compound; space group; case; functional; remark; result
Ga₃Ti₂; P4/m; (110) face, outermost layer a half layer of Ga, subsurface Ti and, on the other side, outermost layer a half layer of Ga, subsurface TiGa; r2SCAN; -; "mean specific surface energy 1.71 J/m^2; mean surface stress (fxx + fyy)/2 (tension positive) 1.7 N/m"
AlMo₂; Cmcm; -; r²SCAN+D3(BJ); -; average DOS within approximately ±0.2 eV of the Fermi level 0.522 states/eV per atom
teepleite (Na₂BO₄H₄Cl); -; -; r2SCAN; without LO-TO splitting; highest phonon wavenumber at q = 0 (without LO–TO splitting) 3694 cm-1
Mg₂NaRb₂H₇; I4/mmm; -; r²SCAN + spin-orbit coupling; -; "spin splitting of the valence band 0.00 meV; valence-band linear Rashba/Dresselhaus spin-splitting coefficient 0.00 eV Å; SOC-induced conduction-band spin splitting 0.00 meV; spin-splitting parameter α of the conduction band 0.00 eV Å"
Pb₄PtLi; I4/mcm; -; r2SCAN; -; calculated energy gap 0.00 eV
TlCuPdF5; Imma; -; HSE06; -; largest absolute integrated magnetization in any Cu atomic sphere 0.83 Bohr magnetons
Na3DyTm2Te6; C2/m; -; r²SCAN+rVV10; -; electron effective mass m* 0.45 m₀
amorphous Si59Al20Li12Y9 oxide; -; -; r2SCAN; a learned potential made the glass; dielectric constant κ (static) 6.093
osmium tetraphosphide (OsP₄); P2₁/c; -; r2SCAN; -; "lattice thermal conductivity along the a axis at room temperature from the Boltzmann transport equation with r2SCAN 26.21 W/(m·K); phonon thermal conductivity along b at room temperature from r²SCAN Boltzmann transport calculations 20.99 W/(m·K); phonon thermal conductivity along the c axis at room temperature from r2SCAN Boltzmann transport calculations 26.50 W/(m·K); mean free path above which phonons carry half of the heat at room temperature (Boltzmann transport, r²SCAN) 200.0 nm; r2SCAN-BTE orientationally averaged lattice thermal conductivity at room temperature in the isotopically pure limit 25.00 W/(m·K); four-phonon contribution to the total scattering rate of heat-carrying phonons at room temperature (BTE, r2SCAN) 1.2 %"
Sc5Si2Bi; Fmmm; Sb substituting for Si, 1 in 8; r2SCAN; -; "lattice parameter a 10.33 Å; unit-cell parameter b 10.52 Å; length of lattice vector c 12.72 Å; mean distance between the dopant and its 9 nearest neighbours 2.945 Å; relative change in volume per atom 1.348 %"
V₄P₇O₂₄; P-1; -; r²SCAN+U; -; "stiffness coefficient c45 -3.9 GPa; stiffness coefficient c46 -1.2 GPa; stiffness coefficient c56 -11.1 GPa"
potassium niobium oxide (KNbO₃); Amm2; +0.8% biaxial strain in the (010) plane; r²SCAN+D3(BJ)-ATM; -; "strain energy 1.737 meV per atom; average in-plane stress (tensile positive) 2.674 GPa"
Cs3ZnCl5; I4/mcm; -; r²SCAN+rVV10 shifted to the HSE06 gap; -; "direct absorption edge (α = 1 μm⁻¹) 6.00 eV; calculated absorption onset relative to the band gap 0.12 eV; direct absorption edge (α = 10 μm⁻¹) 7.04 eV; direct optical absorption coefficient α at λ = 589 nm 0.00 per μm; η_max of an ideal 0.5 μm thick solar cell (direct transitions only) 0.0 %"
MnHfSi; P-62m; -; r2SCAN; -; "Hf-5d N(EF) per eV per Hf atom 0.43; Mn-3d N(EF) per eV per Mn atom 0.37; Si-3p N(EF) per eV per Si atom 0.19"
yttrium sesquiselenide (Y₂Se₃); Fddd; -; r²SCAN + spin-orbit coupling; -; intrinsic thermopower at 900 K -353 uV/K
monoclinic HfO2; P21/c; interstitial H next to interstitial O; HSE06; -; "binding energy for Hᵢ¹⁺ + Oᵢ⁰ → (Hᵢ-Oᵢ)¹⁺ (positive = bound) 0.24 eV; binding energy for Hᵢ¹⁺ + Oᵢ²⁻ → (Hᵢ-Oᵢ)¹⁻ (positive = bound) 1.10 eV; binding energy for Hᵢ¹⁻ + Oᵢ²⁻ → (Hᵢ-Oᵢ)³⁻ (positive = bound) -0.10 eV"